compound, symmetry, system, method, FWHM at 300 K of the luminescence from hole capture by a centre of charge 0 [eV]
hafnium disulphide, P6₃/mmc, niobium replacing hafnium (Nb_Hf), r2SCAN+rVV10 with HSE06 band edges, 0.33